We ran PBEsol on AgTlS2 [R-3m] and found that its cell volume per atom is 19.9 Å³ per atom.

We ran r2SCAN+rVV10 on C8H12N2O3 [P21, no. 4] and found that its electron density-of-states effective mass is 6.1 m_e, its CB effective density of states at room temperature is 3.8e+20 cm⁻³, its ΔE to next CB is 0.00 eV, its mh* is 4.8 m_e, its mh* (DOS) is 4.2 m_e and its effective density of states at the valence band edge at room temperature is 2.1e+20 cm⁻³.

When AgBa2LiH6 [Fm-3m, no. 225] is calculated with r2SCAN, the energy above the convex hull is 36 meV/atom, the cohesive energy (E_coh) is 2.72 eV per atom and the theoretical density is 4.87 g/cm³.

When ZrCu2F8 [I422, no. 97] is calculated with HSE06, the largest local magnetic moment (spin contribution) is 0.839 μB.

When Y3Cu2Zn4 [C2/m] is calculated with r2SCAN, the incompressibility is 74 GPa.

When Co4ScSb2 [P42/mnm, no. 136] is calculated with r2SCAN, the magnetisation μ0M is 0.66 T and the spin polarization at EF is -48 %.

When RuBaTeO6 [P312, no. 149] is calculated with r2SCAN, the calculated min. direct gap is 0.69 eV and the calculated energy gap including spin-orbit interaction is 0.62 eV.

When PbCuY [P63mc, no. 186] is calculated with r2SCAN + spin-orbit coupling (remark: The undoped crystal's own electrons and holes change the coefficient by 10 μV/K or more up to 10²⁰ per cm³ at 300 K, up to 10²⁰ at 600 K and up to 10²¹ at 900 K, and the second set's often at heavier doping and lower temperature too. Those values, of which some even have their sign reversed, hang on the overlap, and on giving electrons and holes the same relaxation time. r2SCAN can close a real gap. HSE06 gives these bands no gap), the σ/τ at zero doping and T = 300 K is 65 ×10¹⁸ per Ω m s, the σ/τ at zero doping and T = 600 K is 65 ×10¹⁸ per Ω m s and the σ/τ at zero doping and T = 900 K is 66 ×10¹⁸ per Ω m s.

We ran r2SCAN+U on MnCaGe2O6 [C2/c, no. 15] (absolute temperature 600 K) and found that its Λ_median of heat-carrying phonons is 8.4 nm, its median heat-carrier speed is 2.9 km s⁻¹ and its median relaxation time τ of the heat carriers is 2.7 ps.

When Pt2Yb5 [C2/c, no. 15] is calculated with r2SCAN, the incompressibility is 50 GPa.

We ran HSE06 on Ga2CaSi2As2 [R-3m, no. 166] and found that its calculated E_gap is 0.74 eV.

When Cd_Sn (site 2 of 2) in iron distannide [Fmmm, no. 69] (substituted fraction x = 1/24) is calculated with PBEsol, the unit-cell parameter a is 5.226 angstrom, the length of lattice vector b is 9.140 angstrom, the lattice parameter c is 9.106 angstrom, the ⟨d⟩ from the doped site to its 15 NNs is 3.135 angstrom and the change in cell volume per atom is -0.086 %.

We ran r2SCAN on ZrMgSc [P4/nmm, no. 129] and found that its reflectance trough wavelength is 440 nm and its reflectance at the dip is 51 %.

When CoNbP [Pnma, no. 62] is calculated with r2SCAN, the volume dependence of the magnetic moment, ∂ln m/∂ln V is 2.14 and the bulk modulus (K) is 246 GPa.

When a (10-1) slab of Ca4GeN4 [P21/c, no. 14] (top layer Ge, then N, from the bulk band edges) is calculated with r2SCAN, the conduction band minimum below the vacuum level is 2.26 eV.

We ran r2SCAN on W2Pd2TiHf [Imm2, no. 44] and found that its cell volume per atom is 17.0 Å³ per atom.

We ran HSE06 on Al2Zn3S6 [R3, no. 146] and found that its net spin moment is 0.00 μ_B/atom.

When AgTa2S4 [P3m1] is calculated with r2SCAN+rVV10, the G is 34.5 GPa, the modulus of elasticity is 88.6 GPa, the Poisson's coefficient ν is 0.28, the theoretical density is 7.61 g/cm³, the bulk modulus (K) is 64.1 GPa and the Ranganathan–Ostoja-Starzewski anisotropy index is 4.0.

We ran r2SCAN+U on MnMg2O3 [Immm, no. 71] and found that its rate of change of the band gap with pressure is 25.3 meV/GPa, its calculated change in band gap per unit volumetric strain is -4.13 eV, its calculated direct-gap volume deformation potential aV is -4.52 eV, its volume dependence of the magnetic moment, ∂ln m/∂ln V is 0.11 and its bulk modulus (K) is 164 GPa.

When Y4CoSn8 [Pmm2] is calculated with r2SCAN, the volume dependence of the magnetic moment, ∂ln m/∂ln V is 6.47 and the bulk modulus (K) is 64.5 GPa.

When FeMnSc [Imma, no. 74] is calculated with r2SCAN, the worst-axis ρ0λ is 20.7 ×10⁻¹⁶ Ω m².

When Sc4As3P [Cmmm, no. 65] is calculated with r2SCAN, the G is 63.0 GPa, the modulus of elasticity is 155 GPa, the Poisson's coefficient ν is 0.23, the theoretical density is 4.50 g/cm³, the bulk modulus (K) is 94.4 GPa and the Ranganathan–Ostoja-Starzewski anisotropy index is 0.35.

When ZnMgGe4O10 [C2, no. 5] is calculated with MACE-MPA-0 (machine-learned potential), the Γ-point frequency of the computational cell's topmost phonon branch is 815.2 cm^-1 and the mixing energy relative to MgGe2O5 and ZnGe2O5 in the C2/c structure is -0.852 meV/atom.

When germanium monosulfide [P4/nmm, no. 129] is calculated with HSE06 + spin-orbit coupling, the σ/τ at zero doping and T = 600 K is 0.00024 ×10¹⁸ per Ω m s and the σ/τ at zero doping and T = 900 K is 0.021 ×10¹⁸ per Ω m s.

We ran r2SCAN on InMg3La4 [R-3m, no. 166] and found that its Fermi-level DOS projected onto La 5d orbitals (per eV per La atom) is 1.59, its Fermi-level DOS projected onto La 4f orbitals (per eV per La atom) is 0.14, its Fermi-level DOS projected onto In 5s orbitals (per eV per In atom) is 0.023 and its Fermi-level DOS projected onto In 5p orbitals (per eV per In atom) is 0.68.

When CrNi2Pt [P4/mmm] is calculated with r2SCAN, the interband part of Im ε(ω) at a photon energy of 3 eV is 17 and the interband part of Im ε(ω) at a photon energy of 5 eV is 5.8.

We ran r2SCAN on Ir3NiCa2Ge4 [P-4m2, no. 115] and found that its Ni spin moment magnitude (with SOC) is 0.24 μB and its net spin magnetisation including spin-orbit coupling is 0.26 μB per formula unit.

We ran r2SCAN on Mg3LaN3 [Pnma, no. 62] and found that its net spin moment is 0.00 μ_B/atom.

When Ba2PtCu3Sb4 [P-4m2] is calculated with r2SCAN, the 450 nm reflectance is 46 %, the 550 nm reflectance is 40 %, the 633 nm reflectance is 37 % and the 650 nm reflectance is 37 %.

When V_Al[0] in delta-Al3Ni2 (lattice site 1a (0 0 0), μ_Al at the Al-rich limit) is calculated with r2SCAN, the energy of formation is 3.29 eV.

When Cu2ZnGeS4(001) on a BeSe(100) substrate is calculated with r2SCAN+rVV10 with HSE06 band edges, the VBO (Cu2ZnGeS4 − BeSe) is -0.473 eV and the CBO (Cu2ZnGeS4 − BeSe) is -2.15 eV.

We ran r2SCAN with HSE06 band edges on C_P in AlZnPSe [R3m, no. 160] (at the allowed chemical potentials that minimize its formation energy) and found that its formation energy ΔEf with the Fermi level at the center of the bandgap is 1.28 eV.